First-principles data

## Mg2OSe [No. 59], lithium-on-magnesium substitution (Li_Mg), site 2a at 0.25 0.25 0.17, in the growth that favours it most
r²SCAN with HSE06 band edges results
E_form (EF at midgap): -0.45 eV

## AgAlTe2 (silver aluminum telluride) [No. 122], silver vacancy (V_Ag), in the growth that favours it most
r²SCAN+rVV10 with HSE06 band edges results
defect formation energy at the valence band maximum (q = 0): 0.68 eV
defect formation energy at the valence band maximum (q = -1): 0.75 eV

## MgZn3Se4 [No. 215]
r²SCAN results
slope of Eg(T) at 300 K from lattice expansion alone: -0.08 meV/K
thermal-expansion term of the zero-point band-gap renormalisation: -18 meV
implicit (lattice dilation) shift of Eg at 300 K from its static-lattice value: -30 meV

## Ir2ZnGe [No. 123]
r²SCAN results
position of the reflectivity dip: 390 nm
reflectance at the dip: 41 %

## Sr4ScTi3O12 [Im-3m]
r²SCAN results
electric field gradient asymmetry η at the titanium nucleus: 0.00
unsigned quadrupole coupling constant (QCC) of Ti: 31.9 MHz
frequency of the uppermost Ti NQR line: 6.84 MHz

## UOSeBr [No. 160]
r²SCAN+rVV10 results
modulus of the U atomic spin moment with SO coupling: 0.89 Bohr magnetons
total spin moment M_spin with spin–orbit coupling (SOC): 0.89 μB per formula unit

## Bi4Ta3O14 [No. 15]
r²SCAN results
average Bader charge of Bi: 2.07 e
average Bader charge of Ta: 3.03 e
average Bader charge of O: -1.24 e

## peretaite (CaSb4O4(SO4)2(OH)2·2H2O)
r²SCAN+rVV10 results
shear modulus: 21.3 GPa
modulus of elasticity in tension: 55.6 GPa
Poisson's ratio: 0.30
density: 4.14 g/cc
bulk modulus: 44.8 GPa
Ranganathan–Ostoja-Starzewski anisotropy index: 1.3
experimental value: density 4 g/cm³ (peretaite, measured specific gravity)

## Sn3SeTe2 [No. 71]
GGA-PBEsol results
formation energy from the elements: -0.33 eV per atom

## CaFe4O6 [Cmcm]
r²SCAN+U results
distance to the convex hull: 22 meV atom⁻¹
density: 5.12 g/cc

## Zr2Ni2SnSb [No. 122]
r²SCAN results
reflectivity at 450 nm: 47 %
reflectivity at 550 nm: 46 %
reflectivity at 633 nm: 45 %
reflectivity at 650 nm: 45 %

## Y4SiAsSe2 [No. 10]
r²SCAN results
principal EFG component Vzz at the Si site: 0.25 ×10²¹ V/m²
electric field gradient asymmetry η at the silicon nucleus: 0.66
principal EFG component Vzz at the As site: 1.41 ×10²¹ V/m²
electric field gradient asymmetry η at the arsenic nucleus: 0.35
unsigned quadrupole coupling constant (QCC) of As: 10.6 MHz
frequency of the uppermost As NQR line: 5.43 MHz

## C12H8Ca2O6 [P21/c]
r²SCAN+rVV10 results
electron DOS mass mde: 11 m_e
effective density of states in the conduction band at 300 K: 9.4e+20 cm^-3
energy distance from the lowest conduction band to the next: 0.00 eV
mh*: 5.1 m_e
density-of-states mass md* for holes: 7.4 m_e
effective density of states in the valence band at 300 K: 5.1e+20 cm^-3

## NiW3(PO4)6 [No. 1]
r²SCAN+U shifted to the HSE06 gap results
calculated energy difference ΔE (absorption onset minus band gap): 0.07 eV
direct absorption onset at α = 10 μm⁻¹: 3.12 eV
α_direct at λ = 589 nm: 0.68 per μm
photovoltaic efficiency limit of a 0.5 μm film from direct optical transitions: 21.6 %

## C7H14NNaO9P2 [No. 2]
HSE results
calculated band gap Eg: 4.54 eV

## BaSrGe2 [No. 26]
r²SCAN results
nearest-neighbour Ge–Ge distance: 2.63 Å
nearest-neighbour Sr–Ge distance: 3.35 Å
nearest-neighbour Ba–Ge distance: 3.37 Å